When CoTe2Y6 [Amm2, orthorhombic] is calculated with r2SCAN+rVV10, the elastic tensor component C11 is 95.8 GPa, the elastic tensor component C12 is 44.7 GPa, the elastic tensor component C13 is 32.2 GPa, the elastic tensor component C22 is 89.2 GPa, the elastic tensor component C23 is 47.7 GPa and the elastic tensor component C33 is 101 GPa.